| Crystal | Space group | Method | Result |
|---|---|---|---|
| Al2PSb | P-4m2, No. 115 | DFT (PBE) | unit cell volume 101.2 Å³; number of formula units Z 1 |
| Cr8AlGe2C4 | P-6m2, No. 187 | r2SCAN meta-GGA | unit cell volume 175.1 Å³; number of formula units Z 1 |
| Sr3ZnPtO6 | R-3c | DFT (PBE) | volume of the conventional unit cell (hexagonal axes, 66 atoms) 928.2 Å³; volume per atom 14.06 Å³ |
| rock salt cesium hydride | - | AM05 | cell volume V (8 atoms) 262.0 Å³ |
| C2H6N10O2 | P-1, No. 2 | r²SCAN+D3(BJ) | cell volume (20 atoms) 173.8 Å³ |
| C22H12Te4 | P-1, No. 2 | PET-OMat-S+D3(BJ) (machine-learned potential) | cell volume (Z = 2) 946.5 Å³; volume per atom 12.45 Å³ |
| CsRb2CeF6 | P21/c | r²SCAN+U | unit cell volume 467.4 Å³; number of atoms in the cell 20; volume per atom 23.37 Å³ |
| perovskite CdVO3 | - | r²SCAN+U | volume of the unit cell 213.4 Å³; number of formula units Z 4 |
| YPtSi2 | Cmcm | r2SCAN meta-GGA | cell volume V (Z = 4) 288.9 Å³ |
| Zr4PdAu | Cmmm, No. 65 | DFT (PBEsol) | unit cell volume (12 atoms) 240.0 Å³ |
| Mg2HgZnS4 | P3m1 | MACE-MPA-0 (machine-learned potential) | volume of the conventional unit cell 187.0 Å³; number of formula units Z 1 |
| WCu8 | I4/mmm | r2SCAN meta-GGA | unit cell volume (Z = 2) 217.9 Å³; volume per atom 12.11 Å³ |